crystal & space group & functional & heat capacity at constant volume (50 K) [J/(mol K)] & heat capacity at constant volume (100 K) [J/(mol K)] & heat capacity at constant volume (200 K) [J/(mol K)] & heat capacity at constant volume (298 K) [J/(mol K)] & heat capacity at constant volume (600 K) [J/(mol K)] & heat capacity at constant volume (1000 K) [J/(mol K)] \\
\hline
Ag$_{2}$BiAlS$_{4}$ & #31 & DFT-r2SCAN & 72.8 & 120.8 & 166.4 & 182.4 & 195.2 & 197.6 \\